Computed values

[HSE06+D3] rocksalt VN (No. 225): bulk modulus = 290 GPa; vs observed: VN (B1, Fm-3m): bulk modulus = 268 GPa (film on MgO substrate)
[r²SCAN+rVV10] NASICON-type RbTi2(PO4)3: bulk modulus = 128 GPa; vs observed: bulk modulus = 104 GPa (R-3c, single crystal, high-pressure single-crystal XRD)